## ordered CaSe0.2S0.8 [C2/m], Se vacancy (V_Se)
DD-RSH-CAM results
remark: further charges may be stable
(+2/+1) double donor level above the valence band: 2.03 eV
(+2/+1) double donor level below the conduction band: 1.97 eV
(+1/0) donor level above the valence band: 3.07 eV
(+1/0) donor level below the conduction band: 0.93 eV

## InTa(PO4)2(SO4) [Cc], Mg-on-In substitution (Mg_In)
HSE results
remark: further charges may be stable
(0/-1) acceptor level above the valence band: 1.09 eV
(0/-1) acceptor level below the conduction band: 3.96 eV

## wurtzite GaN [P63mc], O on N's site next to a vacancy of N
HSE results
(+4/+2) transition level above the valence band: 0.02 eV
(+4/+2) transition level below the conduction band: 3.18 eV
(+2/+1) double donor level above the valence band: 2.47 eV
(+2/+1) double donor level below the conduction band: 0.73 eV
(+1/0) donor level above the valence band: 2.53 eV
(+1/0) donor level below the conduction band: 0.67 eV

## MgAs2 [I4122], Si-on-As substitution (Si_As)
r2SCAN with HSE06 band edges results
(+1/0) donor level above the valence band: 0.42 eV
(+1/0) donor level below the conduction band: 1.07 eV
(0/-1) acceptor level above the valence band: 0.65 eV
(0/-1) acceptor level below the conduction band: 0.84 eV

## rutile hafnium(IV) oxide, Hf vacancy (V_Hf)
HSE results
remark: further charges may be stable
(+1/-4) transition level above the valence band: 1.36 eV
(+1/-4) transition level below the conduction band: 4.27 eV

## Li4UO5 [I4/m], Cl-on-O substitution (Cl_O), 8h site at (0.09, 0.71, 0)
r2SCAN with HSE06 band edges results
(+1/0) donor level above the valence band: 2.60 eV
(+1/0) donor level below the conduction band: 1.44 eV

## Cd(CH4N2S)2(SCN)2·2H2O [P-1], N vacancy (V_N), 2i site at (0.31, 0.15, 0.08)
r2SCAN+rVV10 with HSE06 band edges results
(-2/-3) triple acceptor level above the valence band: 3.68 eV
(-2/-3) triple acceptor level below the conduction band: 1.05 eV

## Ca4Al2Si2O11 [C2], Al vacancy (V_Al)
HSE results
remark: further charges may be stable
(+2/+1) double donor level above the valence band: 0.26 eV
(+2/+1) double donor level below the conduction band: 6.30 eV
(+1/-1) transition level above the valence band: 1.47 eV
(+1/-1) transition level below the conduction band: 5.10 eV
(-1/-3) transition level above the valence band: 1.70 eV
(-1/-3) transition level below the conduction band: 4.87 eV

## RuSbS [P21/c], F-on-S substitution (F_S)
HSE results
(+1/0) donor level above the valence band: 0.40 eV
(+1/0) donor level below the conduction band: 1.14 eV
(0/-1) acceptor level above the valence band: 0.74 eV
(0/-1) acceptor level below the conduction band: 0.81 eV

## AZTS [I-4], Ag-on-Zn antisite defect (Ag_Zn)
r2SCAN with HSE06 band edges results
remark: further charges may be stable
(0/-1) acceptor level above the valence band: 0.68 eV
(0/-1) acceptor level below the conduction band: 0.95 eV

## rubidium triiodide [Pnma], Te-on-I substitution (Te_I), direct coordinates 0.13 0.25 0.54, Wyckoff symbol 4c
r2SCAN+rVV10 with HSE06 band edges results
remark: further charges may be stable
(+1/-1) transition level above the valence band: 1.04 eV
(+1/-1) transition level below the conduction band: 1.54 eV

## ordered BaZr0.5Ti0.5O3 [Fm-3m], N-on-O substitution (N_O)
HSE results
(+3/+2) triple donor level above the valence band: 1.07 eV
(+3/+2) triple donor level below the conduction band: 2.80 eV
(0/-1) acceptor level above the valence band: 1.59 eV
(0/-1) acceptor level below the conduction band: 2.27 eV